Computed values

| Compound | Symmetry | System | Functional | Remark | Result |
|---|---|---|---|---|---|
| Sr<sub>2</sub>Ti<sub>3</sub>O<sub>8</sub> | C2/m, monoclinic | - | evGW@r2SCAN | - | calculated min. direct gap 5.992 eV |
| Ti<sub>5</sub>Nb<sub>5</sub>Sn<sub>6</sub> | Amm2, orthorhombic | - | DFT-r2SCAN | - | product of resistivity and electron mean free path along the least favourable axis 80.7 ×10⁻¹⁶ Ω m² |
| cubic pyrochlore yttrium digermanate | - | electron transport | HSE06+SOC | - | thermopower at room temperature for a doping level of 1e+18 cm⁻³ -353 μV K⁻¹; thermopower at room temperature for a doping level of 1e+19 cm⁻³ -168 μV K⁻¹; thermopower at room temperature for a doping level of 1e+20 cm⁻³ -48 μV K⁻¹ |
| R3m germanium telluride (11-20)/Ia-3 lutetium oxide (110) stack | - | - | r2SCAN+rVV10 | - | ideal work of separation (W<sub>sep</sub>) 0.79 J m⁻²; closest atomic contact across the interface 1.87 Å; interface dipole 1.72 eV |
| copper dialuminide (CuAl<sub>2</sub>) | I4<sub>1</sub>/amd, tetragonal | - | DFT-r2SCAN | - | reflection dip wavelength λ<sub>dip</sub> 390 nm; R<sub>min</sub> at the reflectivity dip 71 % |
| γ-Y2Si2O7 | P21/c | interstitial Si, in the growth that favours it most | r2SCAN with HSE06 band edges | further charges may be stable | midgap formation energy 3.44 eV |
| Gd4GaSbS9 | Aea2 | - | DFT-r2SCAN | - | magnitude of the Gd spin magnetic moment with spin-orbit coupling 6.94 μ_B |
| Li<sub>2</sub>MnSiS<sub>4</sub> | I-4, tetragonal | - | r2SCAN, for one domain at 0 K | - | absolute c-axis piezoelectric strain coefficient d<sub>33</sub> 0.0 pC/N |
| Cu<sub>2</sub>HfSe<sub>3</sub> | C2/m, monoclinic | aluminum-on-hafnium substitution, in the growth that favours it most | r2SCAN with HSE06 band edges | further charges may be stable | defect formation energy ΔH<sub>D</sub>,q (q = -1, E<sub>F</sub> = E<sub>V</sub>) 1.40 eV |
| Ti8C4Bi | C2/m | - | DFT-r2SCAN | - | total magnetic moment per atom 0.00 Bohr magnetons per atom |
| Sr2Ni2Si5Ge | Amm2 | - | DFT-HSE06 | - | calculated E<sub>gap</sub> 0.00 eV |
| Ga<sub>2</sub>PN | P4/mmm, tetragonal | -2.4% biaxial strain in the (001) plane | DFT-PBEsol | - | lowest q = 0 optical phonon frequency ν<sub>opt</sub> (minus sign if imaginary) -244.9 cm^-1 |
| potassium metaantimonate/sodium tantalate on SrTiO<sub>3</sub>(001) | - | - | a dielectric-dependent hybrid+SOC | this method failed a lab check: barrier for electrons | CBO (NaTaO<sub>3</sub> relative to KSbO<sub>3</sub>) 3.154 eV |
| Ta<sub>2</sub>CoAl<sub>3</sub> | R-3m, rhombohedral | neutral aluminum-on-tantalum antisite, 24-atom cell | AM05 | - | near-Fermi-level density of states (DOS, window half-width ≈ 0.4 eV) 0.667 states/eV per atom |
| Na2LaPrS4 | P2/m | - | r2SCAN+rVV10 | 4f levels left out | distance to the convex hull 0.0 meV/atom; D<sub>calc</sub> 3.80 g/cc |
| Rb<sub>3</sub>LuNb<sub>2</sub>O<sub>8</sub> | P-3m1, trigonal | - | DFT-r2SCAN | - | D<sub>calc</sub> 4.80 g/cc; energy relative to competing phases -3 meV/atom; atomization energy per atom 5.82 eV/atom |
| Hf6PtSb2 | P-62m | - | DFT-r2SCAN | - | resistivity–MFP product 18.7 10⁻¹⁶ Ω m²; resistivity times electron mean free path along the axis where the product is smallest 7.2 10⁻¹⁶ Ω m²; (ρλ)_max (worst axis) 92.9 10⁻¹⁶ Ω m²; current spin polarization P (majority minus minority) 0.00 % |
| KLiSnSe2 | C2/m | - | r2SCAN+rVV10 | - | volume per atom 28.3 A^3/atom |
| CoV<sub>5</sub>(PO<sub>4</sub>)<sub>6</sub> | P1, triclinic | - | r2SCAN+U | - | elastic modulus c<sub>11</sub> 160 GPa; elastic modulus c<sub>12</sub> 122 GPa; elastic modulus c<sub>13</sub> 106 GPa; elastic modulus c<sub>22</sub> 204 GPa; elastic modulus c<sub>23</sub> 119 GPa; elastic modulus c<sub>33</sub> 229 GPa |
| Hf<sub>3</sub>Zr<sub>3</sub>PtSb<sub>2</sub> | P-62m, hexagonal | - | PET-OMat-S (machine-learned potential) | - | volume per atom 21.8 A^3/atom |
| YbSiF<sub>7</sub> | P2<sub>1</sub>, monoclinic | - | DFT-r2SCAN | - | electron effective mass m<sub>n</sub>* (density of states) 27 m0; conduction-band effective DOS at room temperature 3.5e+21 cm⁻³; energy offset of the next same-spin conduction band 0.00 eV; valence band DOS mass 36 m0; effective density of states in the valence band at room temperature 5.3e+21 cm⁻³; splitting between the top valence band and the next same-spin band 0.00 eV |
| MnTeSe | F-43m | - | DFT-r2SCAN | - | maximum spin moment within an atomic sphere 3.40 μ_B; ΔE (lowest non-altermagnetic order minus lowest altermagnetic order) -51 meV per magnetic atom |
| CsTlGa2I8 | P-3 | - | r2SCAN+rVV10 | - | calculated E<sub>gap</sub> 2.75 eV |
| Li<sub>2</sub>MgI<sub>2</sub>Br<sub>2</sub> | Cmmm, orthorhombic | - | r2SCAN+rVV10 | - | hole eff. mass (a direction) 0.38 m0; hole effective mass along the c axis 1.9 m0; hole effective mass along the b axis 7.3 m0 |
| CeNH | F-43m, cubic | - | DFT-HSE06 | - | calculated minimum direct band gap 2.70 eV; calculated E<sub>g</sub>^SOC 2.48 eV; calculated E<sub>g</sub>^dir (with SOC) 2.60 eV |
| C9H9N | P21/c | - | r2SCAN+rVV10 | - | volume per atom 9.3 A^3/atom |
| monoclinic thallium cerium bismuth sulfide Tl₃CeBi₂S₆ | #12 | - | r2SCAN+rVV10 | - | magnitude of the Ce spin magnetic moment with spin-orbit coupling 0.94 μ_B; total spin magnetic moment with spin-orbit coupling 0.93 μB per formula unit |
| DyZn<sub>5</sub> | P6/mmm, hexagonal | - | DFT-r2SCAN | - | ρ (I ∥ a) at room temperature 21 μΩ cm; resistivity parallel to c at room temperature 13 μΩ cm |
| CaSeO4 | P6422 | - | DFT-r2SCAN | - | conduction-band effective mass 0.61 m0 |
| RbKCu2C4 | P-4m2 | at 4 GPa | DFT-HSE06 | - | calculated min. direct gap 2.874 eV; directionally averaged hole effective mass (harmonic mean) 3.506 m0 |
| Sc<sub>3</sub>Ni<sub>2</sub>Cu | P4/mmm, tetragonal | - | DFT-r2SCAN | - | free-carrier plasma energy without interband screening 5.84 eV; lowest of the three principal unscreened plasma energies 5.00 eV; energy of the lowest plasmon mode 13.80 eV; plasmonic FOM (−Re ε/Im ε) at 633 nm 0.16; absorptance averaged over the solar spectrum in the opaque limit 40 %; T<sub>vis</sub> of a 10 nm film 50 % |
| V<sub>4</sub>ZnGa<sub>3</sub> | Pmna, orthorhombic | - | DFT-r2SCAN | - | density of states at the Fermi energy 0.51 per eV per atom |